Calculated properties

the (10-10) Ti3GaN2 surface in P63/mmc was studied in RPBE, where its adsorption energy of whole H2O in RPBE equals -0.49 eV.